{"formula": "InAl2N3", "sg": "R3", "case": "Cd_Al defect (site 2 of 2), on 1 of 8 sublattice sites", "xc": "PBEsol", "remark": "doubtful: the moment doesn't fit the electron count, so bands are partly filled on this k-mesh", "theoretical largest eigenvalue gap in the neighborhood of the Fermi level [eV]": 0.967, "theoretical energy gap between occupied and unoccupied states [eV]": 0.000}
{"formula": "InAlN2", "sg": "Pmm2", "xc": "GW (G0W0 from PBEsol)", "theoretical largest eigenvalue gap in the neighborhood of the Fermi level [eV]": 1.472, "theoretical energy gap between occupied and unoccupied states [eV]": 1.472, "experiment": "Al0.5In0.5N (alloy, wurtzite, P63mc): optical gap 2.56 eV (film, sputtered on sapphire, degenerate n-type 10^20-10^21 cm-3, Burstein-Moss shifted)"}
{"formula": "GeSi6", "sg": "I41/amd", "case": "Ga_Si defect (site 1 of 3), x_Ga = 4.17%", "xc": "HSE06", "theoretical largest eigenvalue gap in the neighborhood of the Fermi level [eV]": 0.723, "theoretical energy gap between occupied and unoccupied states [eV]": 0.000}
{"formula": "KLiCd3O4", "sg": "Cm", "xc": "HSEsol+SOC", "theoretical largest eigenvalue gap in the neighborhood of the Fermi level [eV]": 2.019, "theoretical energy gap between occupied and unoccupied states [eV]": 2.019}
{"formula": "MgP2H10O10", "sg": "P-1", "case": "Te_P defect, on 1 of 4 sublattice sites", "xc": "HSE06+D3(BJ)", "theoretical largest eigenvalue gap in the neighborhood of the Fermi level [eV]": 2.506, "theoretical energy gap between occupied and unoccupied states [eV]": 2.323, "total spin magnetic moment of the cell [μ_B]": 1, "largest atomic spin magnetic moment [μ_B]": 0.102}
{"formula": "LiNbO3-type zinc metagermanate", "case": "Zr_Zn defect, on 1 of 8 sublattice sites", "xc": "r2SCAN", "theoretical largest eigenvalue gap in the neighborhood of the Fermi level [eV]": 2.313, "theoretical energy gap between occupied and unoccupied states [eV]": 2.313}
{"formula": "B3 beryllium selenide", "case": "Sn_Be defect, on 1 of 16 sublattice sites", "xc": "LAK", "theoretical largest eigenvalue gap in the neighborhood of the Fermi level [eV]": 1.696, "theoretical energy gap between occupied and unoccupied states [eV]": 1.317, "experiment": "undoped BeSe (adamantine, F-43m): band gap 4.3 eV (300 K)"}
{"formula": "Cu2In2S3Te", "sg": "C2", "case": "Pb_Cu defect, on 1 of 8 sublattice sites", "xc": "HSE06", "theoretical largest eigenvalue gap in the neighborhood of the Fermi level [eV]": 0.971, "theoretical energy gap between occupied and unoccupied states [eV]": 0.000}
{"formula": "MgCd2ZnO4", "sg": "C2/m", "case": "Hg_Cd defect, on 1 of 8 sublattice sites", "xc": "r²SCANh", "theoretical largest eigenvalue gap in the neighborhood of the Fermi level [eV]": 1.658, "theoretical energy gap between occupied and unoccupied states [eV]": 1.658}
{"formula": "BeB2C2", "sg": "Pmmn", "xc": "HSE06", "theoretical largest eigenvalue gap in the neighborhood of the Fermi level [eV]": 1.086, "theoretical energy gap between occupied and unoccupied states [eV]": 1.086}
{"formula": "Ba2LaNbO6", "sg": "C2/m", "case": "Ca_Ba defect, on 1 of 6 sublattice sites", "xc": "r2SCAN", "theoretical largest eigenvalue gap in the neighborhood of the Fermi level [eV]": 3.655, "theoretical energy gap between occupied and unoccupied states [eV]": 3.655}
{"formula": "ordered In0.625Ga0.375As", "sg": "Pm", "case": "Te_As defect (site 4 of 8), on 1 of 16 sublattice sites", "xc": "HSE06", "theoretical largest eigenvalue gap in the neighborhood of the Fermi level [eV]": 0.402, "theoretical energy gap between occupied and unoccupied states [eV]": 0.000}